formula; space group; functional; result
orthorhombic Al2SnO5; Cmcm; rigid-ion Morse (force field); "unit cell volume 345.3 Å³; number of atoms in the cell 32"
tetragonal W2MoCr; P4/mmm; r2SCAN; "conventional cell volume (Z = 1) 59.00 Å³; volume per atom 14.75 Å³"
trigonal HfSiC2; P3m1; PBE; "conventional cell volume 158.9 Å³; number of formula units Z 3"
wurtzite cadmium monosulfide; -; r2SCAN; conventional cell volume (4 atoms) 101.6 Å³
rhombohedral Cd3Zn2Te5; R3m; PBEsol; "unit cell volume (hexagonal axes) 948.2 Å³; number of formula units Z 3"
Zn5S4Te; I-4; SevenNet-l3i5 (machine-learned potential); "volume of the conventional unit cell 438.8 Å³; number of formula units Z 2"
pyrite-type palladium diarsenide; -; PBEsol; cell volume (Z = 4) 215.7 Å³
trigonal TiO2 (titanium(IV) oxide); P3221; PBEsol; "conventional cell volume (Z = 3) 177.3 Å³; volume per atom 19.70 Å³"
tetragonal Cu3In3SiSe8; P-4; PBEsol; "cell volume V (15 atoms) 361.5 Å³; volume per atom 24.10 Å³"
Li2GeO3; Cmc21; SevenNet-0+D3(BJ) (machine-learned potential); cell volume V (Z = 4) 256.3 Å³
orthorhombic Hf3C2N; Immm; PBEsol; conventional cell volume (12 atoms) 143.6 Å³
trigonal Sc7B2N5H2; P3m1; r2SCAN; "cell volume 170.4 Å³; number of formula units Z 1"